First-principles data

r²SCAN gives a (100)-oriented film of Zr₂Ge (~8 Å thick, outermost Ge replaced by Si) a vacuum work function of 3.52 eV. PBEsol predicts that a (110) film of TiPd2Sn (about 9 Å thick) has a vacuum work function of 4.44 eV. r²SCAN predicts that the (100) facet of FeNi₄Al (C2/m) (7.6 Å thick film) (remark: doubtful) has a vacuum work function of 4.39 eV. r²SCAN predicts that the (100) facet of Lu₃HfPt₄Sn₄ (I4̄2m) has a vacuum work function of 4.13 eV. r²SCAN predicts that the (100) facet of W₂C (Pnnm) (outermost layer W, subsurface W) has a vacuum work function of 4.93 eV. Measurements on W2C (phase not stated) find a work function of 4.58 eV (thermionic emission). r²SCAN gives the (011) facet of ZrMnIr (Imma) (outermost layer 0.25 Zr (out of Zr), subsurface Mn₂Ir) a vacuum work function of 3.77 eV. r²SCAN gives the (001) facet of Y₂NiRu (P4/mmm) (outermost layer Y, subsurface Ru) a vacuum work function of 3.13 eV. r²SCAN predicts that the (11-20) surface of Mn2Ni8Ga3Al2Si (R-3m) has a vacuum work function of 4.75 eV. r²SCAN gives the (001) facet of Nd₃Cu₄Ge₄ (Immm) (outermost layer a half-occupied layer of Nd, subsurface 2 Cu) a vacuum work function of 3.20 eV. r²SCAN predicts that the (110) surface of Pd2PbBi (Cm) (ending in Pd over Bi) has a vacuum work function of 4.28 eV. r2SCAN+rVV10 predicts that the (111) facet of Tb₅Ag₂Sb (Fmmm) has a vacuum work function of 3.37 eV. r²SCAN gives the (001) facet of TiNiSi-type YPdAl (outermost layer Y, subsurface Pd) a vacuum work function of 3.24 eV. r2SCAN+rVV10 predicts that the (101) facet of SrInBi (Pnma) has a vacuum work function of 3.31 eV. r²SCAN predicts that the (112̄0) facet of Ta₅Ge₃B (P6₃/mcm) has a vacuum work function of 4.46 eV. r²SCAN gives the (101̄) facet of Y₆C₃S₂ (C2/m) (outermost layer 3 Y, subsurface C₃S₂) a vacuum work function of 2.63 eV. r2SCAN+rVV10 gives the (111) facet of BaTaO₃ (Pm3̄m) a vacuum work function of 2.57 eV.